Ag3Zn2Ga2 [C2/m]
functional: DFT-r2SCAN
ΔE_hull: 51 meV per atom
cohesive energy per atom: 2.45 eV per atom
electronic DOS g(EF): 0.29 per eV per atom
band-structure Sommerfeld coefficient γ_band: 4.76 mJ/(mol K²)
crystal density: 8.66 g/cm³

AlCuIrTa [No. 216]
functional: DFT-r2SCAN
lowest zone-center optical phonon frequency (negative if imaginary): 104.3 1/cm
directionally averaged linear coefficient of thermal expansion (CTE) at room temperature: 9.684 ×10⁻⁶ K⁻¹
Grüneisen γ(300 K): 2.464
Cp(300 K): 95.64 J/(mol K)
entropy at 298.15 K: 143.68 J/(mol K)

VCdO3 [No. 62]
functional: r2SCAN+U
vibrational entropy S_vib at T = 50 K: 9.5 J/(mol K)
vibrational entropy S_vib at T = 100 K: 30.5 J/(mol K)
vibrational entropy S_vib at T = 200 K: 72.0 J/(mol K)
vibrational entropy S_vib at T = 298 K: 106.5 J/(mol K)
vibrational entropy S_vib at T = 600 K: 181.0 J/(mol K)
vibrational entropy S_vib at T = 1000 K: 242.0 J/(mol K)

HfMnMg2O6 [No. 146]
functional: r2SCAN+U
vibrational entropy S_vib at T = 50 K: 6 J/(mol K)
vibrational entropy S_vib at T = 100 K: 27 J/(mol K)
vibrational entropy S_vib at T = 200 K: 93 J/(mol K)
vibrational entropy S_vib at T = 298 K: 158 J/(mol K)
vibrational entropy S_vib at T = 600 K: 305 J/(mol K)
vibrational entropy S_vib at T = 1000 K: 426 J/(mol K)

Sr2Ir3Al9 [C2/c]
functional: DFT-r2SCAN
ΔE_hull: 9 meV per atom
cohesive energy per atom: 4.82 eV per atom
electronic DOS g(EF): 0.35 per eV per atom
band-structure Sommerfeld coefficient γ_band: 11.5 mJ/(mol K²)
crystal density: 6.68 g/cm³
formation energy per atom including spin-orbit coupling: -0.723 eV per atom

Pd12FeCr3 [No. 123]
functional: DFT-r2SCAN
ΔE_hull: 7 meV per atom
cohesive energy per atom: 4.17 eV per atom
electronic DOS g(EF): 1.19 per eV per atom
band-structure Sommerfeld coefficient γ_band: 44.8 mJ/(mol K²)
crystal density: 10.53 g/cm³

Ti3Ni20B6 [Fm-3m]
functional: DFT-r2SCAN
vibrational entropy S_vib at T = 50 K: 23 J/(mol K)
vibrational entropy S_vib at T = 100 K: 142 J/(mol K)
vibrational entropy S_vib at T = 200 K: 426 J/(mol K)
vibrational entropy S_vib at T = 298 K: 652 J/(mol K)
vibrational entropy S_vib at T = 600 K: 1114 J/(mol K)
vibrational entropy S_vib at T = 1000 K: 1473 J/(mol K)

NpSc2K2S6 [No. 12]
functional: r2SCAN+rVV10
Cv(50 K): 62 J/(mol K)
Cv(100 K): 152 J/(mol K)
Cv(200 K): 230 J/(mol K)
Cv(298 K): 253 J/(mol K)
Cv(600 K): 268 J/(mol K)
Cv(1000 K): 273 J/(mol K)